{"compound": "Pt4S6TeSe", "space_group": "Cm", "method": "r2SCAN+D3(BJ)", "mean bond length at the Se site for 3-fold coordination [Å]": 2.491, "mean bond length at the Te site for 3-fold coordination [Å]": 2.621}